DFT results

According to DFT (PBE), monoclinic Al2GaInSb4 (space group Pm, no. 6) has a unit cell volume of 253.0 Å³ and a number of atoms in the cell of 8. At the SOGGA level, orthorhombic TiW (space group Imma, no. 74) shows a unit cell volume (8 atoms) of 125.5 Å³. According to optB86b-vdW, tetragonal LaBiOS$_2$ has a unit cell volume (Z = 2) of 227.3 Å³ and a volume per atom of 22.73 Å³. According to DFT (PBE), trigonal HfCrCN (space group P3m1, no. 156) has a unit cell volume of 41.16 Å³ and a number of formula units Z of 1. According to DFT (r2SCAN), orthorhombic YAgS$_2$ (space group P2$_1$2$_1$2$_1$, no. 19) has a unit cell volume of 355.5 Å³ and a number of atoms in the cell of 16. At the r2SCAN+rVV10 level, triclinic C$_{12}$H$_{17}$PS (space group P1, no. 1) shows a unit cell volume of 595.8 Å³ and a number of atoms in the cell of 62. According to HSE06+D3, orthorhombic CTe$_2$ (space group Cmce, no. 64) has a unit cell volume (Z = 4) of 364.3 Å³ and a volume per atom of 30.36 Å³. At the PET-OMAD-S (machine-learned potential) level, hexagonal Li$_5$Mg (space group P-6m2, no. 187) shows a unit cell volume of 123.6 Å³ and a number of formula units Z of 1. At the r2SCAN+rVV10 level, monoclinic CsTl$_2$BrF$_2$ (space group P2$_1$/m, no. 11) shows a unit cell volume of 347.5 Å³ and a number of atoms in the cell of 12. According to DFT (r2SCAN), tetragonal SrAu$_2$Be$_2$ (space group I4/mmm, no. 139) has a unit cell volume (Z = 2) of 191.0 Å³. At the DFT (PBEsol) level, orthorhombic SrCu$_2$O$_3$ (space group Cmmm, no. 65) shows a unit cell volume of 157.0 Å³ and a number of atoms in the cell of 12. According to MACE-MPA-0 (machine-learned potential), hexagonal TaNbCN (space group P-6, no. 174) has a unit cell volume (Z = 3) of 141.8 Å³ and a volume per atom of 11.82 Å³. According to BEEF-vdW, rhombohedral CdGeBr$_6$ (space group R-3, no. 148) has a unit cell volume (hexagonal axes) of 735.4 Å³ and a number of atoms in the cell of 24. According to DFT (r2SCAN), orthorhombic TiTaN (space group Pmn2$_1$, no. 31) has a unit cell volume of 76.26 Å³, a number of formula units Z of 2 and a volume per atom of 12.71 Å³. According to DFT (r2SCAN), CoRhNi4Al8 (space group P2/m) has a unit cell volume (Z = 1) of 183.9 Å³. According to DFT (r2SCAN), rhombohedral Ca$_2$Rh$_3$O$_8$ (space group R-3m, no. 166) has a unit cell volume (hexagonal axes) of 496.5 Å³ and a number of atoms in the cell of 39.